Calculated properties

AlCOY (space group R-3m, #166) | r2SCAN meta-GGA | volume per atom 13 Å^3/atom
Cu2O5Sn (space group P2_1/c, #14) | r²SCAN+rVV10 | volume per atom 11 Å^3/atom
Cu2CdIn2Se5 (space group Cm), -0.8% biaxial strain in the (001) plane | HSE06 hybrid DFT | volume per atom 25 Å^3/atom
AuGaSn (space group F-43m, #216) | r²SCAN+rVV10 | volume per atom 22 Å^3/atom